Calculated properties

Crystal; Symmetry; Method; V/N [Å³/atom]
scandium bismuth telluride (Sc₂BiTe); R3m; r2SCAN+rVV10; 26.3